Calculated properties

With r2SCAN+rVV10, we obtain for LaPtSb (space group P63/mmc) a ρ × λ (worst axis) of 68.6 ×10⁻¹⁶ Ω m².